DFT results

Within r2SCAN+rVV10, amorphous 89TiO2·11SiO2 (remark: a learned potential made the glass) is found to have a clamped-ion relative permittivity of 5.04 and a static dielectric constant of 24.8. Within r2SCAN+rVV10, amorphous Si53C30N7H10 (2.502 g/cc) (remark: a learned potential made the glass) is found to have a clamped-ion relative permittivity of 8.89 and a static dielectric constant of 13.1. Within r2SCAN+rVV10, amorphous 72.6SiO2·15.3B2O3·12.1Al2O3 (remark: a learned potential made the glass; the cells have voids) is found to have a clamped-ion relative permittivity of 2.23 and a static dielectric constant of 4.22. amorphous 51La2O3·49Nb2O5 was studied in r2SCAN+rVV10 (remark: a learned potential made the glass), where its clamped-ion relative permittivity equals 4.35 and its static dielectric constant equals 23.3. amorphous Hf61Zr21La18 oxide was studied in r2SCAN+rVV10 (remark: a learned potential made the glass), where its clamped-ion relative permittivity equals 4.42 and its static dielectric constant equals 24.2. Within r2SCAN+rVV10, amorphous Ge36Se64 (remark: a learned potential made the glass) is found to have a clamped-ion relative permittivity of 6.46 and a static dielectric constant of 9.42. amorphous 73.4ZnO·26.6In2O3 was studied in r2SCAN+rVV10 (remark: a learned potential made the glass), where its clamped-ion relative permittivity equals 4.55 and its static dielectric constant equals 15.9. amorphous 88.3HfO2·11.7Ta2O5 was studied in r2SCAN+rVV10 (remark: a learned potential made the glass), where its clamped-ion relative permittivity equals 4.37 and its static dielectric constant equals 19.2. amorphous 72SiO2·14.3B2O3·13.7ZnO was studied in r2SCAN+rVV10 (remark: a learned potential made the glass; the cells have voids), where its clamped-ion relative permittivity equals 2.25 and its static dielectric constant equals 4.78. Within r2SCAN+rVV10, amorphous 65SiO2-5B2O3-17.6K2O-7.5CaO-4.9MgO (mol%) (remark: a learned potential made the glass) is found to have a clamped-ion relative permittivity of 2.26 and a static dielectric constant of 6.55. amorphous 32.6Ga2O3·39.4SnO2·18.9In2O3·9.1WO3 was studied in r2SCAN+rVV10 (remark: a learned potential made the glass), where its clamped-ion relative permittivity equals 4.05 and its static dielectric constant equals 15.0. Within r2SCAN+rVV10, amorphous 39.7Ta2O5·52.9TiO2·7.4Bi2O3 (remark: a learned potential made the glass) is found to have a clamped-ion relative permittivity of 4.96 and a static dielectric constant of 28.3. amorphous 78.8SiO2·15.8B2O3·5.5Al2O3 was studied in r2SCAN+rVV10 (remark: a learned potential made the glass), where its clamped-ion relative permittivity equals 2.13 and its static dielectric constant equals 3.94. amorphous Al3O3N was studied in r2SCAN+rVV10 (remark: a learned potential made the glass), where its clamped-ion relative permittivity equals 3.20 and its static dielectric constant equals 9.18. amorphous 26.6In2O3·38SiO2·17.7MgO·17.7ZnO was studied in r2SCAN+rVV10 (remark: a learned potential made the glass), where its clamped-ion relative permittivity equals 3.39 and its static dielectric constant equals 11.3. Within r2SCAN+rVV10, amorphous Si0.87Ca0.13O0.877N0.662 (remark: a learned potential made the glass) is found to have a clamped-ion relative permittivity of 3.04 and a static dielectric constant of 7.41. amorphous Si0.92La0.08O0.518N0.962 was studied in r2SCAN+rVV10 (remark: a learned potential made the glass), where its clamped-ion relative permittivity equals 3.67 and its static dielectric constant equals 8.83. Within r2SCAN+rVV10, amorphous Hf0.48Y0.2Al0.17La0.15O0.696N0.696 (remark: a learned potential made the glass) is found to have a clamped-ion relative permittivity of 5.29 and a static dielectric constant of 20.9. amorphous 35.1La2O3·64.9HfO2 was studied in r2SCAN+rVV10 (remark: a learned potential made the glass), where its clamped-ion relative permittivity equals 4.21 and its static dielectric constant equals 22.6. Within r2SCAN+rVV10, amorphous Sb34P14Te52 (remark: a learned potential made the glass) is found to have a clamped-ion relative permittivity of 20.0 and a static dielectric constant of 57.1.